Calculated properties

- MnFeN2 [I-42d]: hybrid DFT (HSE06) computed band gap 0.00 eV
- AlNi5Se2 [No. 139]: r2SCAN+rVV10 nearest neighbours (Ni–Se) 2.31 Å, nearest neighbours (Ni–Al) 2.49 Å, nearest neighbours (Ni–Ni) 2.49 Å
- ZnRh2Mg2 [No. 127]: DFT (r2SCAN) shear modulus 43.7 GPa, Young's modulus 116 GPa, Poisson ratio 0.32, density 6.62 g/cm³, hydrostatic bulk modulus 103 GPa, universal anisotropy index 0.69
- Zn4Pt4La3 [No. 71]: DFT (r2SCAN) volume 20.4 Å³/atom
- La3SbSe6 [No. 36], (111) surface plane, Sb-terminated, with 2 Se beneath, from the bulk band edges: hybrid DFT (HSE06) surface ionization energy 5.33 eV
- SnRu2Pu [No. 225]: DFT (r2SCAN) magnetisation 0.67 T
- RbCdBr3 (rubidium cadmium bromide) [No. 62], (120) surface plane: DFT (r2SCAN) surface ionization energy 6.93 eV
- Sc6HO [No. 163]: DFT (r2SCAN) energy of formation -0.90 eV/atom